DFT results

formula  symmetry  case  theory  remark  result
LaAuSi2  Cmcm  -  DFT (r2SCAN)  -  maximum ρλ over the transport axes 39.1 ×10⁻¹⁶ Ω m²
Ba2CuFe2F14  C2/c  -  r2SCAN+U  elastically unstable  elastic stiffness constant C44 -5.9 GPa; elastic stiffness constant C55 12.0 GPa; elastic stiffness constant C66 19.4 GPa; elastic stiffness constant C15 0.1 GPa; elastic stiffness constant C25 -2.1 GPa; elastic stiffness constant C35 0.3 GPa
Cs4Cd2PbSn  Amm2, #38  -  DFT (r2SCAN)  -  electron density-of-states effective mass 0.54 m_0; conduction-band effective DOS at 300 K 9.9e+18 per cm³; energy separation between the two lowest conduction bands 0.31 eV; hole effective mass 1.4 m_0; hole density-of-states effective mass 1.4 m_0; VB effective density of states at 300 K 4.3e+19 per cm³
Ac4SiGeI4  P2/m  +2.4% biaxial strain in the (001) plane  rev-vdW-DF2  -  distance from Ac to its farthest first-shell neighbor 3.426 Å; relative change in the (001) interplanar spacing -2.055 %
Ta4Mo  R-3m  -  WC  -  density of states N(E) averaged over approximately EF ± 0.2 eV 1.101 states/eV per atom
CrAu3  Pmmn, #59  -  DFT (r2SCAN)  -  DOS at the Fermi level 0.27 per eV per atom
K2CeSb2S6  C2/m, #12  -  hybrid DFT (HSE06)  -  calculated bandgap 1.48 eV
Cs2LuGaO4  I-4, #82  (100) surface  DFT (r2SCAN)  -  valence band maximum below the vacuum level 3.35 eV
V5MoSi2  P-4m2, #115  -  DFT (r2SCAN)  -  shear modulus 101 GPa; modulus of elasticity 262 GPa; Poisson ratio 0.30; density ρ 6.46 g/cc; hydrostatic bulk modulus 218 GPa; A^U 0.02
ScZrPd2Sn2  R3m, #160  -  DFT (r2SCAN)  -  lightness in the CIE L*a*b* color space 73; colour parameter a* -2; b* -5; chroma (C*ab) 6
Ag4Au4In  I4/mmm, #139  -  DFT (r2SCAN)  -  frequency-pressure slope of the highest phonon mode 3.5 cm-1/GPa; Grüneisen parameter γi of the highest-wavenumber mode 2.90; lowest Grüneisen parameter among modes from 50 cm-1 upward 2.7; bulk modulus of elasticity 117 GPa
Pnma TlF3(010) on P42/mnm MgF2(100)  -  -  r2SCAN+rVV10 with HSE06 band edges  -  valence band discontinuity ΔEv (positive if higher in TlF3) 0.205 eV; conduction band discontinuity ΔEc (positive if higher in TlF3) -6.19 eV